* orthorhombic iron monoaluminide (space group Imma, No. 74): r2SCAN first-neighbor distance r(Fe–Fe) 2.39 Å, minimum Fe–Al interatomic distance 2.54 Å
* orthorhombic CsVMoF6 (space group Imma, No. 74): r2SCAN+U minimum Mo–F interatomic distance 2.05 Å, minimum V–F interatomic distance 2.05 Å, minimum Cs–F interatomic distance 3.04 Å
* triclinic Na2CeCrF8 (space group P-1, No. 2): r2SCAN+U minimum Cr–F interatomic distance 1.90 Å, minimum Ce–F interatomic distance 2.20 Å, minimum Na–F interatomic distance 2.28 Å
* K4ZrO4 (space group P-1): r2SCAN minimum Zr–O interatomic distance 1.97 Å, minimum K–O interatomic distance 2.63 Å
* Ni6Pd2N (space group Fm-3m): r2SCAN minimum Ni–N interatomic distance 1.90 Å, minimum Ni–Pd interatomic distance 2.60 Å
* monoclinic K2Sc2ZrS6 (space group C2/m, No. 12): r2SCAN+rVV10 minimum Zr–S interatomic distance 2.57 Å, minimum Sc–S interatomic distance 2.59 Å, minimum K–S interatomic distance 3.14 Å
* tetragonal LiTlMgF6 (space group P4_2nm, No. 102): r2SCAN minimum Mg–F interatomic distance 1.98 Å, minimum Li–F interatomic distance 2.05 Å, minimum Tl–F interatomic distance 2.16 Å
* rhombohedral Pd3SbO8 (space group R-3m, No. 166): r2SCAN minimum Pd–O interatomic distance 2.00 Å, minimum Sb–O interatomic distance 2.02 Å
* orthorhombic Hf2Co3Ga4 (space group Fmmm, No. 69): r2SCAN minimum Co–Ga interatomic distance 2.43 Å, minimum Hf–Co interatomic distance 2.89 Å
* cubic MgRhCuAg (space group F-43m, No. 216): r2SCAN minimum Mg–Ag interatomic distance 2.66 Å, minimum Mg–Rh interatomic distance 2.66 Å, minimum Rh–Cu interatomic distance 2.66 Å
* hexagonal Sc3In: r2SCAN first-neighbor distance r(Sc–Sc) 3.15 Å, minimum Sc–In interatomic distance 3.18 Å
* monoclinic CuNi2F6 (space group C2/m, No. 12): r2SCAN+U minimum Cu–F interatomic distance 1.90 Å, minimum Ni–F interatomic distance 1.96 Å